First-principles data

According to PBEsol, rhombohedral As7Ga8P (R3m, No. 160) has a volume of the unit cell (hexagonal axes, 48 atoms) of 1072 Å³.

At the PBEsol level, TiNbMoAl (F-43m) shows a volume of the unit cell of 256.0 Å³ and a number of atoms in the cell of 16.

According to MACE-MPA-0 (a learned potential that was trained on PBE), at its own relaxed structure and not DFT's, orthorhombic potassium cyanide (Pmmn, No. 59) has a volume of the unit cell of 138.3 Å³ and a number of formula units Z of 2.

According to PBEsol, CoPt3Ni4 (C2/m) has a volume of the unit cell (16 atoms) of 199.0 Å³ and a volume per atom of 12.44 Å³.

At the LAK level, α-germanium shows a volume of the unit cell (8 atoms) of 191.6 Å³.

At the PBE level, trigonal La2LuO6Y (P3m1, No. 156) shows a volume of the unit cell of 150.6 Å³ and a number of formula units Z of 1.

At the HSE06 level, cubic Cu2O3Ti (Fd-3m, No. 227) shows a volume of the unit cell of 612.5 Å³ and a number of formula units Z of 8.

At the r²SCAN level, orthorhombic Ba3Ge2Zn2 (Immm, No. 71) shows a volume of the unit cell (14 atoms) of 433.9 Å³ and a volume per atom of 30.99 Å³.

According to PBEsol, rhombohedral B6Mo2Nb (R-3m, No. 166) has a volume of the unit cell (hexagonal axes, 27 atoms) of 237.9 Å³ and a volume per atom of 8.810 Å³.

According to r2SCAN+U, trigonal F6NaVZn (P-31c, No. 163) has a volume of the unit cell of 229.3 Å³ and a number of formula units Z of 2.

According to r²SCAN, Cs2Li2GeO4 (P-1) has a volume of the unit cell of 301.3 Å³ and a number of formula units Z of 2.

According to r²SCAN, CaIrO3-type aluminum(III) oxide has a volume of the unit cell (Z = 4) of 162.9 Å³ and a volume per atom of 8.147 Å³.

At the PBE level, columbite titanium(IV) oxide shows a volume of the unit cell of 126.0 Å³ and a number of formula units Z of 4.

According to WC, hexagonal CdS2Zn (P63mc, No. 186) has a volume of the unit cell (8 atoms) of 174.6 Å³.

According to MACE-MPA-0+D3(BJ) (machine-learned potential), B1 rubidium fluoride has a volume of the unit cell of 179.3 Å³, a number of formula units Z of 4 and a volume per atom of 22.42 Å³.

At the MACE-MPA-0 (machine-learned potential) level, face-centered cubic aluminium shows a volume of the unit cell of 65.88 Å³, a number of atoms in the cell of 4 and a volume per atom of 16.47 Å³.

According to r²SCAN, MnFe7 (Pmmm) has a volume of the unit cell of 97.04 Å³ and a number of formula units Z of 1.

According to optB88-vdW, rhombohedral Pb4S2Se3Zn (R-3m, No. 166) has a volume of the unit cell (hexagonal axes, 30 atoms) of 822.0 Å³ and a volume per atom of 27.40 Å³.

According to PBEsol, trigonal CuTe2Y (P3m1, No. 156) has a volume of the unit cell (4 atoms) of 108.2 Å³.

According to revPBE, rhombohedral BiPbSbSn (R3m, No. 160) has a volume of the unit cell (hexagonal axes, 12 atoms) of 430.1 Å³.

According to r²SCAN, β-lithium metatitanate (C2/c, No. 15) has a volume of the unit cell of 421.9 Å³ and a number of formula units Z of 8.

At the WC level, trigonal Al2F9In (P-3m1, No. 164) shows a volume of the unit cell (12 atoms) of 166.2 Å³.

According to GFN1-xTB (tight binding), cubic BAs (F-43m) has a volume of the unit cell (Z = 4) of 104.4 Å³.

At the r²SCAN level, rhombohedral Al3Co3NbTi (R-3m, No. 166) shows a volume of the unit cell (hexagonal axes, 24 atoms) of 319.4 Å³ and a volume per atom of 13.31 Å³.